First-principles data

With r²SCAN, we obtain for RbMgCdF6 in C2/m, No. 12 a quadrupole coupling size (Mg) of 12.5 MHz and a highest NQR line (Mg) of 3.59 MHz. With r²SCAN, we obtain for CsBiCr2O8 in P-3, No. 147 a quadrupole coupling size (Bi) of 44.1 MHz, a highest NQR line (Bi) of 7.35 MHz, a field gradient Vzz (Cr) of -0.52 ×10²¹ V/m², a field gradient's asymmetry (Cr) of 0.00, a quadrupole coupling size (Cr) of 1.89 MHz and a highest NQR line (Cr) of 0.946 MHz. Calculations on LaCo2GaN in Cmcm, No. 63 with r²SCAN yield a quadrupole coupling size (Co) of 36.7 MHz, a highest NQR line (Co) of 7.83 MHz, a field gradient Vzz (Ga) of 5.74 ×10²¹ V/m², a field gradient's asymmetry (Ga) of 0.19, a quadrupole coupling size (Ga) of 23.7 MHz and a highest NQR line (Ga) of 11.9 MHz. With r²SCAN, we obtain for RbCoC4O4 in C2/c, No. 15 a quadrupole coupling size (Co) of 8.49 MHz and a highest NQR line (Co) of 1.76 MHz. Calculations on RbTl2SbO4 in Cm, No. 8 with r²SCAN yield a quadrupole coupling size (Sb) of 66.8 MHz and a highest NQR line (Sb) of 19.4 MHz. With r²SCAN, we obtain for Ca3Mg2Al in P4/mmm, No. 123 a quadrupole coupling size (Al) of 2.70 MHz and a highest NQR line (Al) of 0.810 MHz. With r²SCAN, we obtain for SrNiIrZn in R3m, No. 160 a quadrupole coupling size (Ni) of 29.3 MHz, a highest NQR line (Ni) of 14.7 MHz, a field gradient Vzz (Zn) of 10.3 ×10²¹ V/m², a field gradient's asymmetry (Zn) of 0.00, a quadrupole coupling size (Zn) of 30.5 MHz and a highest NQR line (Zn) of 9.14 MHz. Calculations on Ba2CaMg3 in P4/mmm, No. 123 with r²SCAN yield a quadrupole coupling size (Ca) of 1.06 MHz and a highest NQR line (Ca) of 0.227 MHz. Calculations on Nb2Ru3In in P4/mmm with r²SCAN yield a quadrupole coupling size (In) of 85.6 MHz and a highest NQR line (In) of 14.3 MHz. Calculations on TaFeNiRu in Pmmm, No. 47 with r²SCAN yield a quadrupole coupling size (Ru) of 62.2 MHz and a highest NQR line (Ru) of 18.5 MHz. Calculations on RbU(BO3)2 in R-3, No. 148 with r2SCAN+U yield a quadrupole coupling size (B) of 2.58 MHz, a highest NQR line (B) of 1.29 MHz, a field gradient Vzz (O) of -5.57 ×10²¹ V/m², a field gradient's asymmetry (O) of 0.96, a quadrupole coupling size (O) of 3.45 MHz and a highest NQR line (O) of 0.918 MHz. With r²SCAN, we obtain for NaScIn2F6 in R3m, No. 160 a quadrupole coupling size (Sc) of 2.84 MHz and a highest NQR line (Sc) of 0.609 MHz. With r²SCAN, we obtain for RhPdZnAl in P4mm, No. 99 a quadrupole coupling size (Al) of 1.09 MHz and a highest NQR line (Al) of 0.327 MHz. With r2SCAN+rVV10, we obtain for BaLaCuS3 in Pnma, No. 62 a quadrupole coupling size (La) of 20.9 MHz, a highest NQR line (La) of 4.00 MHz, a field gradient Vzz (Cu) of -0.96 ×10²¹ V/m², a field gradient's asymmetry (Cu) of 0.41, a quadrupole coupling size (Cu) of 5.10 MHz and a highest NQR line (Cu) of 2.62 MHz. With r²SCAN, we obtain for Ba3InRhO6 in R-3c a quadrupole coupling size (O) of 4.02 MHz and a highest NQR line (O) of 1.08 MHz. With r²SCAN, we obtain for BaLuF5 in C2/c, No. 15 a quadrupole coupling size (Lu) of 981 MHz and a highest NQR line (Lu) of 197 MHz. With r2SCAN+U, we obtain for BaYCoMnO5 in P4mm, No. 99 a quadrupole coupling size (Mn) of 13.5 MHz and a highest NQR line (Mn) of 4.06 MHz. Calculations on NH4Li(H2PO4)2 in P21/c, No. 14 with r2SCAN+rVV10 yield a quadrupole coupling size (N) of 0.305 MHz and a highest NQR line (N) of 0.233 MHz. Calculations on BiZrS2 in C2/c, No. 15 with r²SCAN yield a quadrupole coupling size (Zr) of 18.1 MHz, a highest NQR line (Zr) of 5.39 MHz, a field gradient Vzz (S) of 5.36 ×10²¹ V/m², a field gradient's asymmetry (S) of 0.05, a quadrupole coupling size (S) of 8.99 MHz and a highest NQR line (S) of 4.50 MHz. Calculations on Zn2(O2)F4 in C2/m, No. 12 with r2SCAN+rVV10 yield a quadrupole coupling size (O) of 8.84 MHz and a highest NQR line (O) of 2.65 MHz. With r²SCAN, we obtain for Ti10Ge3Sb3 in P-62m, No. 189 a quadrupole coupling size (Sb) of 156 MHz and a highest NQR line (Sb) of 42.3 MHz. Calculations on Zr6MnAs2 in P-62m with r²SCAN yield a quadrupole coupling size (As) of 3.10 MHz and a highest NQR line (As) of 1.55 MHz. Calculations on Ba4RuCuZn2 in P-6m2 with r2SCAN+rVV10 yield a quadrupole coupling size (Cu) of 24.6 MHz and a highest NQR line (Cu) of 12.3 MHz. Calculations on TiV2Co9 in P4/mmm, No. 123 with r²SCAN yield a quadrupole coupling size (V) of 0.065 MHz and a highest NQR line (V) of 0.014 MHz. With r2SCAN+rVV10, we obtain for BiSCl in Pnma, No. 62 a quadrupole coupling size (S) of 5.61 MHz, a highest NQR line (S) of 2.86 MHz, a field gradient Vzz (Cl) of -4.68 ×10²¹ V/m², a field gradient's asymmetry (Cl) of 0.68, a quadrupole coupling size (Cl) of 9.24 MHz and a highest NQR line (Cl) of 4.96 MHz. With r²SCAN, we obtain for Sr2CuF8 in P-1, No. 2 a quadrupole coupling size (Cu) of 139 MHz and a highest NQR line (Cu) of 69.3 MHz. With r²SCAN, we obtain for SrCu2In3 in P6/mmm, No. 191 a quadrupole coupling size (Cu) of 2.71 MHz, a highest NQR line (Cu) of 1.36 MHz, a field gradient Vzz (In) of -7.61 ×10²¹ V/m², a field gradient's asymmetry (In) of 0.14, a quadrupole coupling size (In) of 142 MHz and a highest NQR line (In) of 23.6 MHz. With r²SCAN, we obtain for La2HfRh3As4 in P-4m2, No. 115 a quadrupole coupling size (Hf) of 745 MHz and a highest NQR line (Hf) of 160 MHz. With r²SCAN, we obtain for MnNi2Pd6 in C2/m, No. 12 a quadrupole coupling size (Ni) of 10.0 MHz and a highest NQR line (Ni) of 5.03 MHz. Calculations on CsRbGeTe2Se in C2/m, No. 12 with r2SCAN+rVV10 yield a quadrupole coupling size (Rb) of 7.76 MHz, a highest NQR line (Rb) of 4.02 MHz, a field gradient Vzz (Ge) of -7.63 ×10²¹ V/m², a field gradient's asymmetry (Ge) of 0.70, a quadrupole coupling size (Ge) of 36.2 MHz and a highest NQR line (Ge) of 5.78 MHz. With r²SCAN, we obtain for Sc5Sb3N in P63/mcm, No. 193 a quadrupole coupling size (N) of 0.405 MHz and a highest NQR line (N) of 0.304 MHz. Calculations on Cu2InF6 in Pnnm, No. 58 with r2SCAN+U yield a quadrupole coupling size (In) of 122 MHz and a highest NQR line (In) of 20.1 MHz.